DFT results

| formula | space group | functional | cell volume V (24 atoms) [Å³] |
|---|---|---|---|
| Hf3 O8 Sn1 | Immm | r2SCAN | 299.2 |